First-principles data

formula	space group	method	remark	result
YScSe2	Cm	MACE-MPA-0 (machine-learned potential)	-	unit cell volume (8 atoms) 180.6 Å³; volume per atom 22.58 Å³
SnThNa2S4	P2/m, No. 10	r²SCAN+SOC	-	unit cell volume 196.8 Å³; number of formula units Z 1; volume per atom 24.60 Å³
In5P3SO2	Pmm2	r²SCAN+rVV10	-	unit cell volume (11 atoms) 265.7 Å³
AlPtZr	P-6m2, No. 187	r2SCAN	-	unit cell volume (Z = 2) 107.3 Å³
CuAu-type PtNi	-	r2SCAN	-	unit cell volume (2 atoms) 26.24 Å³
lithium gallate	P6_3/mmc, No. 194	PBE+D3(BJ)	-	unit cell volume 89.29 Å³; number of atoms in the cell 8
Mg2NiLi	Fm-3m	HSE12s	-	unit cell volume (16 atoms) 252.8 Å³; volume per atom 15.80 Å³
lithium tungstate	Fd-3m, No. 227	PBE0	-	unit cell volume 606.5 Å³; number of atoms in the cell 56
LiNaKSb	R3m, No. 160	PBEsol	-	unit cell volume (hexagonal axes, Z = 3) 380.1 Å³
Cu11Ni	P-6m2	PBEsol	-	unit cell volume (12 atoms) 134.7 Å³
InRu2Sb5	P2_1, No. 4	r²SCAN+rVV10	-	unit cell volume 1942 Å³; number of formula units Z 10; volume per atom 24.28 Å³
GaCo5C2	Immm, No. 71	r2SCAN	not the ground state; doubtful: it relaxed to a cell whose proportions differ from the given one's by over 8%	unit cell volume (Z = 2) 152.4 Å³; volume per atom 9.527 Å³
scheelite-type lutetium orthovanadate	-	r2SCAN	-	unit cell volume 273.3 Å³; number of formula units Z 4
LuSF	P6_3mc, No. 186	PBE	-	unit cell volume 225.0 Å³; number of atoms in the cell 12
Cd6SeTe5	P3m1	MACE-MPA-0 (machine-learned potential)	-	unit cell volume 429.0 Å³; number of atoms in the cell 12
La4Sc	I4/m	PET-MAD-S 1.6 (machine-learned potential)	doubtful: it relaxed to a cell whose proportions differ from the given one's by over 8%	unit cell volume 336.2 Å³; number of atoms in the cell 10
CsCl-type cesium bromide	Pm-3m, No. 221	SevenNet-0 (machine-learned potential)	-	unit cell volume (2 atoms) 84.90 Å³; volume per atom 42.45 Å³
In4AuAgYb2	Amm2, No. 38	HSE06	-	unit cell volume 387.3 Å³; number of atoms in the cell 16; volume per atom 24.20 Å³
SnCd3Cl8	R-3m, No. 166	r²SCAN+rVV10	-	unit cell volume (hexagonal axes) 933.5 Å³; number of atoms in the cell 36
PuAgKBr6	P-31c, No. 163	r²SCAN+U	-	unit cell volume 653.9 Å³; number of formula units Z 2
boron subphosphide	R-3m, No. 166	r2SCAN	-	unit cell volume (hexagonal axes, Z = 6) 366.0 Å³
Fe5Co3Pt2	R-3m	EAM (force field)	-	unit cell volume (hexagonal axes, Z = 3) 348.1 Å³
GaAl5Mn2	Pbam, No. 55	HSE06	not the ground state	unit cell volume 254.1 Å³; number of atoms in the cell 16
UKCsBr6	F-43m, No. 216	PBEsol	-	unit cell volume 1290 Å³; number of atoms in the cell 36